First-principles data

1. tetragonal Ir$_2$CeSi in I4$_1$/amd: r²SCAN magnetic moment 0.00 μB per formula unit